Calculated properties

According to r2SCAN, orthorhombic TiMoN₂ (space group Pmmn) has a highest zone-centre vibrational wavenumber excluding the longitudinal-optical (LO) shift of 687 cm⁻¹.